Simulation summary

We ran r2SCAN+rVV10 on a CaAg(111) (Cmcm)/InGaZnO4(11-20) (R3m) junction (remark: this method failed a lab check: work of separation) and found that its interfacial work of separation is 2.51 J m-2.
When CaAl2As2 (R-3m) (at 300 kelvin) is calculated with r²SCAN, the third-order anharmonic force in classically sampled thermal configurations as a percent of the harmonic force is 19, the percent 4-phonon contribution to τ⁻¹ of heat-carrying phonons is 8 and the percentage contribution of tunneling to thermal conductivity is 1.
When Cs4ZnS3 (P21/c) is calculated with r2SCAN+rVV10, the energy above the ground-state hull is 6 meV atom⁻¹, the energy of cohesion is 3.03 eV atom⁻¹ and the crystal density is 3.80 g/cc.
We ran vdW-DF2 on manganese metasilicate clinopyroxene and found that its spin moment at the Mn site is 4.08 Bohr magnetons.